When 1T-zirconium(IV) sulfide is calculated with DFT-r2SCAN, the hole Fröhlich mass is 1.2 m_e and the Fröhlich-model mass m* of conduction electrons is 0.85 m_e.
We ran DFT-r2SCAN on cubic tin(IV) sulfide [Fd-3m, #227] and found that its hole Fröhlich mass is 1.2 m_e and its Fröhlich-model mass m* of conduction electrons is 0.44 m_e.